formula; space group; system; functional; 50% quantile of the κL-weighted phonon frequency distribution for a 100 nm grain size [cm⁻¹]; 90% quantile of the κL-weighted phonon frequency distribution for a 100 nm grain size [cm⁻¹]
monoclinic La2SiO5; C2/c; 300 K; r²SCAN; 44; 319
monoclinic BaSc2Si3O10; P21/m; 600 K; r²SCAN; 74; 414
orthorhombic zinc beryllium selenide (ZnBeSe2); Pna21; 300 K; r²SCAN; 67; 170
monoclinic sodium indium sulfide (Na5InS4); P21/m; 300 K; r²SCAN; 41; 179
La2NiSnO6; P21/c; at 600 K; r2SCAN+U; 60; 222
orthorhombic mercury zinc selenide (HgZnSe2); Pna21; 300 K; r2SCAN+rVV10; 43; 100
spiroffite-type Co2Te3O8; -; 600 K; r2SCAN+U; 48; 325
rhombohedral Ga4B6O15; R3; 300 K; r²SCAN; 79; 176
trigonal NiPtGeO6; P-31c; 600 K; r2SCAN+U; 85; 186
hexagonal platinum chromium oxide (Pt3CrO8); P63mc; 300 K; r²SCAN; 95; 204
orthorhombic TbB3O6; Pbcn; 300 K; r²SCAN; 94; 618
Zn2(PO4)(OH); P-1; at 300 K; r²SCAN; 61; 186
orthorhombic BeSiAsP; I212121; 600 K; r²SCAN; 111; 203
KEuSiS4; P21; at 300 K; r²SCAN; 33; 71
VSb2O5; Pnma; at 300 K; r2SCAN+U; 63; 326
orthorhombic rubidium tin arsenide (Rb2SnAs2); Ibam; 300 K; r2SCAN+rVV10; 35; 191
tetragonal MgHgSi2As4; I-4; 300 K; r²SCAN; 77; 140
cubic platinum sulfide (PtS2); Fd-3m; 300 K; r²SCAN; 70; 143
rhombohedral BP; R-3m; 300 K; r²SCAN; 275; 408
monoclinic rubidium cerium scandium sulfide (Rb2CeSc2S6); C2/m; 600 K; r2SCAN+rVV10; 54; 184
triclinic rubidium sodium beryllium oxide (RbNa5Be8O11); P-1; 300 K; r²SCAN; 242; 606
tetragonal ZnNiGeO4; P4122; 300 K; r2SCAN+U; 93; 210
tetragonal Ga4GeSb2Se; I-42m; 300 K; r2SCAN+rVV10; 56; 119
monoclinic Tb2Te4O11; C2/c; 600 K; r²SCAN; 47; 227
cubic lanthanum copper antimonide (La3Cu3Sb4); I-43d; 300 K; r²SCAN; 59; 124
orthorhombic lutetium ruthenium oxide (Lu3RuO7); Amm2; 600 K; r²SCAN; 61; 366
hexagonal molybdenum nitride (MoN2); P-6m2; 300 K; r²SCAN; 208; 308
delafossite CuRhO2; -; 600 K; r²SCAN; 164; 261
monoclinic TiO; C2/m; 600 K; r2SCAN+U; 130; 262
orthorhombic cesium thulium cobalt sulfide (CsTmCoS3); Cmcm; 300 K; r2SCAN+rVV10; 62; 130
orthorhombic CaMn2PN; Cmcm; 600 K; r²SCAN; 101; 211
tetragonal lanthanum gallium selenide (La5GaSe8); I-4; 300 K; r2SCAN+rVV10; 62; 150